DFT results

K2AgF6 (C2/m, no. 12) | HSE06 | net magnetic moment per f.u.: 0.00 μB
LiZnGaSi3S3 (Pmc21, no. 26) | r2SCAN+rVV10 | net magnetic moment per f.u.: 0.00 μB
Sr3BiFe2O9 (P-3m1, no. 164) | r2SCAN+U | net magnetic moment per f.u.: 0.00 μB
anti-CdI2-type Ti2O (P-3m1) | PBEsol | net magnetic moment per f.u.: 0.00 μB